At the HSEsol level, BiCu12Cd5InGe5Te24 [C2] shows a unit cell volume of 2735 Å³ and a number of atoms in the cell of 96. According to SevenNet-0 (machine-learned potential), Ba6CdBiSb [P-6] has a unit cell volume (9 atoms) of 403.2 Å³ and a volume per atom of 44.80 Å³.